Computed values

compound  space group  system  functional  remark  result
Cd2GeAs4  Pnma  p-type transport  HSE06 + SOC  -  maximum PF/τ at 300 K 6.6 ×10¹⁰ W/(m K² s); maximum PF/τ at 600 K 20 ×10¹⁰ W/(m K² s); maximum PF/τ at 900 K 33 ×10¹⁰ W/(m K² s)
apatite Ca5(PO4)3F  -  p-type transport  r2SCAN + SOC  The holes are so heavy that they may hop rather than move in bands, which the calculation assumes  maximum PF/τ at 600 K 6.4 ×10¹⁰ W/(m K² s)